First-principles data

Q: What does DFT (r2SCAN) give for orthorhombic Li2CrO4·2H2O (P212121, No. 19)?
A: The conventional cell volume (52 atoms) is 500.2 Å³.

Q: What does DFT (PBE) give for orthorhombic InS (Pnnm, No. 58)?
A: The conventional cell volume is 208.8 Å³, the number of atoms in the cell is 8 and the volume per atom is 26.10 Å³.

Q: What does DFT (PBE) give for trigonal AgCuIn (P3m1, No. 156)?
A: The conventional cell volume (Z = 1) is 53.09 Å³.

Task: estimate the DFT (r2SCAN) result for Cd5Al2 (C2/c).
Answer: conventional cell volume (Z = 4) 578.7 Å³

Task: estimate the DFT (r2SCAN) result for monoclinic In2TaO5 (C2/c, No. 15).
Answer: conventional cell volume (64 atoms) 847.4 Å³

Q: What does r2SCAN+rVV10 give for orthorhombic BaMg2P2 (Fddd, No. 70)?
A: The conventional cell volume (Z = 8) is 1007 Å³.

Task: estimate the DFT (r2SCAN) result for rhombohedral RuPt4 (R-3m, No. 166).
Answer: conventional cell volume (hexagonal axes) 224.0 Å³ and number of formula units Z 3

Q: What does hybrid DFT (HSE06) give for trigonal TiNbNi2Zn2 (P-3m1, No. 164)?
A: The conventional cell volume (6 atoms) is 80.79 Å³.